Crystal; Symmetry; Functional; Permittivity at 633 nm (ε1); Permittivity at 633 nm (ε2)
HfIr2Si2 (hafnium iridium silicide); P4/nmm, tetragonal; r2SCAN; 3.6; 16